At the r²SCAN+rVV10 level, TeO₂(101) (P4₁2₁2) covered by Pd(111) (Fm3̄m) shows a smallest cross-interface atomic separation of 2.16 angstrom and an interface dipole potential step ΔV of 0.46 eV.

At the vdW-DF-cx level, hexagonal SnZnSe₂ (#186) (remark: doubtful) shows a CBM effective mass of 0.17 mₑ.